First-principles data

[r²SCAN+U+rVV10] Cs3VBr7 (space group P4/mbm): electric field gradient Vzz at V = 9.51 ×10²¹ V/m², (Vxx − Vyy)/Vzz at the V site = 0.03, size of the V NMR quadrupolar coupling CQ = 12.0 MHz, V NQR frequency ν_NQR (highest line) = 2.56 MHz